DFT results

DFT (r2SCAN) run on tetragonal Au2 Be1 (I4/mmm) finished: states at the Fermi level per eV per atom of its element (Au 5d) = 0.090
DFT (r2SCAN) run on tetragonal Ca1 Co1 Rh1 Si2 (I-4m2) finished: states at the Fermi level per eV per atom of its element (Ca 3d) = 0.22, states at the Fermi level per eV per atom of its element (Co 3d) = 0.46, states at the Fermi level per eV per atom of its element (Rh 4d) = 0.22, states at the Fermi level per eV per atom of its element (Si 3p) = 0.20
DFT (r2SCAN) run on face-centered cubic Sn finished: states at the Fermi level per eV per atom of its element (Sn 5s) = 0.084, states at the Fermi level per eV per atom of its element (Sn 5p) = 0.41
DFT (r2SCAN) run on monoclinic Am1 K4 Nb5 O15 (C2/m) finished: states at the Fermi level per eV per atom of its element (Am 6d) = 0.018, states at the Fermi level per eV per atom of its element (Am 5f) = 0.99, states at the Fermi level per eV per atom of its element (Nb 4d) = 0.65, states at the Fermi level per eV per atom of its element (O 2p) = 0.021
r²SCAN+rVV10 run on trigonal B1 Nb1 S1 (P-3m1) finished: states at the Fermi level per eV per atom of its element (Nb 4d) = 0.44, states at the Fermi level per eV per atom of its element (B 2p) = 0.046, states at the Fermi level per eV per atom of its element (S 3p) = 0.097
r²SCAN+rVV10 run on monoclinic Bi1 I3 Pb6 Sb2 (C2/m) finished: states at the Fermi level per eV per atom of its element (I 5p) = 0.00
DFT (r2SCAN) run on Y10Ga3Sb3 (P-62m) finished: states at the Fermi level per eV per atom of its element (Y 4d) = 0.61, states at the Fermi level per eV per atom of its element (Ga 4s) = 0.005, states at the Fermi level per eV per atom of its element (Ga 4p) = 0.19, states at the Fermi level per eV per atom of its element (Sb 5s) = 0.007, states at the Fermi level per eV per atom of its element (Sb 5p) = 0.052
DFT (r2SCAN) run on rhombohedral Al4 Au1 Gd1 Ge2 (R-3m) finished: states at the Fermi level per eV per atom of its element (Gd 5d) = 0.48, states at the Fermi level per eV per atom of its element (Gd 4f) = 0.045, states at the Fermi level per eV per atom of its element (Au 5d) = 0.023, states at the Fermi level per eV per atom of its element (Al 3p) = 0.11, states at the Fermi level per eV per atom of its element (Ge 4s) = 0.013, states at the Fermi level per eV per atom of its element (Ge 4p) = 0.12
DFT (r2SCAN) run on monoclinic Co1 Ir2 Y8 (C2/m) finished: states at the Fermi level per eV per atom of its element (Y 4d) = 0.90, states at the Fermi level per eV per atom of its element (Co 3d) = 0.28, states at the Fermi level per eV per atom of its element (Ir 5d) = 0.17
DFT (r2SCAN) run on hexagonal La1 Pd5 (P6/mmm) finished: states at the Fermi level per eV per atom of its element (La 5d) = 0.22, states at the Fermi level per eV per atom of its element (La 4f) = 0.036, states at the Fermi level per eV per atom of its element (Pd 4d) = 1.03
DFT (r2SCAN) run on orthorhombic B6 Mg2 Ru1 (Pbam) finished: states at the Fermi level per eV per atom of its element (Ru 4d) = 0.57, states at the Fermi level per eV per atom of its element (B 2p) = 0.25
DFT (r2SCAN) run on tetragonal Ni1 Pd6 Sn1 (P4/mmm) finished: states at the Fermi level per eV per atom of its element (Ni 3d) = 1.51, states at the Fermi level per eV per atom of its element (Pd 4d) = 0.77, states at the Fermi level per eV per atom of its element (Sn 5s) = 0.11, states at the Fermi level per eV per atom of its element (Sn 5p) = 0.22
DFT (r2SCAN) run on trigonal ordered Hf0.75Zr0.25Sb0.5P0.5 (P3m1) finished: states at the Fermi level per eV per atom of its element (Hf 5d) = 0.38, states at the Fermi level per eV per atom of its element (Zr 4d) = 0.41, states at the Fermi level per eV per atom of its element (Sb 5s) = 0.006, states at the Fermi level per eV per atom of its element (Sb 5p) = 0.035, states at the Fermi level per eV per atom of its element (P 3p) = 0.021
r²SCAN+rVV10 run on monoclinic As1 Bi2 La6 Te3 (C2/m) finished: states at the Fermi level per eV per atom of its element (Te 5s) = 0.003, states at the Fermi level per eV per atom of its element (Te 5p) = 0.061
DFT (r2SCAN) run on cubic La6 Mg23 Sb1 (Fm-3m) finished: states at the Fermi level per eV per atom of its element (La 5d) = 1.47, states at the Fermi level per eV per atom of its element (La 4f) = 0.099, states at the Fermi level per eV per atom of its element (Sb 5s) = 0.010, states at the Fermi level per eV per atom of its element (Sb 5p) = 0.059
DFT (r2SCAN) run on Y6Ru5Au (Immm) finished: states at the Fermi level per eV per atom of its element (Y 4d) = 0.38, states at the Fermi level per eV per atom of its element (Ru 4d) = 0.47, states at the Fermi level per eV per atom of its element (Au 5d) = 0.067
DFT (r2SCAN) run on monoclinic Pd1 Pt2 Sn4 (C2/m) finished: states at the Fermi level per eV per atom of its element (Pd 4d) = 0.19, states at the Fermi level per eV per atom of its element (Pt 5d) = 0.22, states at the Fermi level per eV per atom of its element (Sn 5s) = 0.072, states at the Fermi level per eV per atom of its element (Sn 5p) = 0.39
DFT (r2SCAN) run on tetragonal Ag3 Ru1 Sc2 (P4/mmm) finished: states at the Fermi level per eV per atom of its element (Sc 3d) = 0.36, states at the Fermi level per eV per atom of its element (Ru 4d) = 0.23, states at the Fermi level per eV per atom of its element (Ag 4d) = 0.034
DFT (r2SCAN) run on Ta2Ru3Pt2 (C2/m) finished: states at the Fermi level per eV per atom of its element (Ta 5d) = 0.48, states at the Fermi level per eV per atom of its element (Ru 4d) = 0.80, states at the Fermi level per eV per atom of its element (Pt 5d) = 0.35
r²SCAN+rVV10 run on YAg2Te3 (C2/m) finished: states at the Fermi level per eV per atom of its element (Ag 4d) = 0.15, states at the Fermi level per eV per atom of its element (Y 4d) = 0.21, states at the Fermi level per eV per atom of its element (Te 5s) = 0.008, states at the Fermi level per eV per atom of its element (Te 5p) = 0.68
DFT (r2SCAN) run on tetragonal Nb4 Ta3 Ti1 (P4/mmm) finished: states at the Fermi level per eV per atom of its element (Ti 3d) = 1.69, states at the Fermi level per eV per atom of its element (Ta 5d) = 1.10, states at the Fermi level per eV per atom of its element (Nb 4d) = 1.25
DFT (r2SCAN) run on tetragonal Pd1 Pt2 Zn1 (P4/mmm) finished: states at the Fermi level per eV per atom of its element (Pd 4d) = 1.02, states at the Fermi level per eV per atom of its element (Pt 5d) = 1.03, states at the Fermi level per eV per atom of its element (Zn 3d) = 0.019
DFT (r2SCAN) run on rhombohedral La1 Rh1 Si2 (R-3m) finished: states at the Fermi level per eV per atom of its element (La 5d) = 0.48, states at the Fermi level per eV per atom of its element (La 4f) = 0.081, states at the Fermi level per eV per atom of its element (Rh 4d) = 0.34, states at the Fermi level per eV per atom of its element (Si 3p) = 0.28
r²SCAN+rVV10 run on orthorhombic Au1 Te2 Y1 (Amm2) finished: states at the Fermi level per eV per atom of its element (Y 4d) = 0.15, states at the Fermi level per eV per atom of its element (Au 5d) = 0.096, states at the Fermi level per eV per atom of its element (Te 5s) = 0.007, states at the Fermi level per eV per atom of its element (Te 5p) = 0.16
DFT (r2SCAN) run on Ca3Zn2Al7 (R-3m) finished: states at the Fermi level per eV per atom of its element (Ca 3d) = 0.38, states at the Fermi level per eV per atom of its element (Zn 3d) = 0.011, states at the Fermi level per eV per atom of its element (Al 3p) = 0.30
DFT (r2SCAN) run on TmMn12 (I-4m2) finished: states at the Fermi level per eV per atom of its element (Tm 5d) = 0.45, states at the Fermi level per eV per atom of its element (Mn 3d) = 0.26
DFT (r2SCAN) run on NiAuF (Cmc21) finished: states at the Fermi level per eV per atom of its element (Ni 3d) = 0.54, states at the Fermi level per eV per atom of its element (Au 5d) = 0.070, states at the Fermi level per eV per atom of its element (F 2p) = 0.039
DFT (r2SCAN) run on hexagonal Cu1 In3 Y8 (P63mc) finished: states at the Fermi level per eV per atom of its element (Y 4d) = 0.95, states at the Fermi level per eV per atom of its element (Cu 3d) = 0.20, states at the Fermi level per eV per atom of its element (In 5s) = 0.017, states at the Fermi level per eV per atom of its element (In 5p) = 0.22
DFT (r2SCAN) run on monoclinic Cu1 Fe2 Pd8 (C2/m) finished: states at the Fermi level per eV per atom of its element (Fe 3d) = 0.80, states at the Fermi level per eV per atom of its element (Pd 4d) = 0.45, states at the Fermi level per eV per atom of its element (Cu 3d) = 0.24
DFT (r2SCAN) run on orthorhombic Cr5 Fe1 Nb6 (Immm) finished: states at the Fermi level per eV per atom of its element (Nb 4d) = 0.45, states at the Fermi level per eV per atom of its element (Cr 3d) = 0.87, states at the Fermi level per eV per atom of its element (Fe 3d) = 0.42
DFT (r2SCAN) run on monoclinic Co1 Dy2 Si2 (C2/m) finished: states at the Fermi level per eV per atom of its element (Dy 5d) = 0.62, states at the Fermi level per eV per atom of its element (Co 3d) = 0.61, states at the Fermi level per eV per atom of its element (Si 3p) = 0.18
DFT (r2SCAN) run on monoclinic Mo7 W5 (C2/m) finished: states at the Fermi level per eV per atom of its element (W 5d) = 0.34, states at the Fermi level per eV per atom of its element (Mo 4d) = 0.40